DFT results

formula	symmetry	system	theory	remark	result
orthorhombic Ca$_3$In$_2$As$_4$	Pnnm, No. 58	n-type conduction	r²SCAN + spin-orbit coupling	The undoped crystal's own electrons and holes change the coefficient by 10 μV/K or more up to 10¹⁸ per cm³ at 900 K, and the second set's often at heavier doping and lower temperature too. Those values hang on the gap, and on giving electrons and holes the same relaxation time. r2SCAN usually makes a gap too narrow. HSE06 gives these bands a gap of 0.82 eV	Seebeck coefficient (1e+18 cm⁻³ doping, 600 K) -374 μV K⁻¹; Seebeck coefficient (1e+19 cm⁻³ doping, 600 K) -218 μV K⁻¹; Seebeck coefficient (1e+20 cm⁻³ doping, 600 K) -151 μV K⁻¹
hexagonal ScTiCu	P$\bar{6}$2m, No. 189	-	HSE06	-	magnetic moment per atom 0.42 μB/atom
GeSiO4	Fdd2	+3% uniaxial strain along [001]	r2SCAN	-	hole conductivity effective mass (directional harmonic mean) 2.205 m_0; energy difference ΔE with respect to the unstrained lattice 3.012 meV/atom; uniaxial stress (tension positive) 2.288 GPa
InTe	C2/m	-	r²SCAN+D3(BJ)	-	lowest zone-centre optic mode frequency (negative when imaginary) 31.25 cm^-1
trigonal Hg$_2$Zn$_4$S$_3$Se$_3$	P3m1, No. 156	-	PBEsol	-	stiffness matrix element C13 43.28 GPa; stiffness matrix element C33 118.2 GPa; stiffness matrix element C44 20.89 GPa; VRH Poisson's ratio 0.336; longitudinal sound velocity v$_l$ (polycrystalline) 3.989 km s⁻¹; S-wave velocity of the polycrystalline material 1.982 km s⁻¹
tetragonal NaGaS$_2$	I$\bar{4}$2d, No. 122	-	HSE06	-	magnetic moment per atom 0.00 μB/atom
orthorhombic Na$_3$IrO$_4$	Cmmm, No. 65	-	r2SCAN	-	√⟨u_a²⟩ of O at 298 K 0.081 Å; u$_{rms}$(O) along b at 298 K 0.077 Å; rms vibrational amplitude of oxygen in the c direction at 298 K 0.073 Å
triclinic FeMo$_3$S$_4$	P$\bar{1}$, No. 2	-	r2SCAN	-	hole effective mass at 39° from the c* axis 1.5 m_0; effective hole mass along a direction 40 degrees from the crystallographic b axis 3.6 m_0; hole effective mass at 46 degrees from the crystallographic c direction 4.1 m_0
tetragonal CaY$_2$Cu$_2$	P4/mbm, No. 127	-	r2SCAN	-	distance between nearest copper atoms 2.68 Å; first-neighbor distance r(Y–Cu) 2.94 Å; first-neighbor distance r(Ca–Cu) 3.17 Å
tetragonal HfPtPd$_2$	P4/mmm, No. 123	-	HSE12	-	theoretical energy gap 0.00 eV
triclinic PbMo$_2$O$_5$(SeO$_3$)$_2$	P$\bar{1}$, No. 2	-	r²SCAN+rVV10	-	effective hole mass along a direction 2 degrees from the crystallographic b axis 1.6 m_0; hole mass 18° off [10$\bar{1}$] 3.5 m_0; hole mass 16° off [1$\bar{1}$1] 16 m_0
(100) antiperovskite La$_3$InC surface	-	outermost layer La$_2$C, subsurface LaIn	r2SCAN	-	vacuum work function 2.79 eV
tetragonal BaNd$_2$MnS$_5$	I4/mcm, No. 140	-	r2SCAN	-	constant-volume specific heat (Cv, 298 K) 0.327 J/(g K)
orthorhombic RbNa$_2$LiI$_4$	Cmcm, No. 63	-	r²SCAN+rVV10	-	E$_{hull}$ 13 meV/atom; energy of cohesion 2.81 eV per atom; volumetric mass density 3.75 g/cc; formation enthalpy with spin-orbit coupling -1.482 eV per atom
tetragonal SrCuBiAs	P4/nmm, No. 129	-	r²SCAN+rVV10	-	interband contribution to ε$_2$ at 3 eV 6.4; interband contribution to ε$_2$ at 5 eV 8.6
(011) triclinic CuSeO$_4$·5H$_2$O surface	P$\bar{1}$, No. 2	outermost layer O (out of OH$_2$), subsurface 2 H (out of OH$_2$) and H, from the bulk band edges	r²SCAN+rVV10	-	surface electron affinity χ 4.93 eV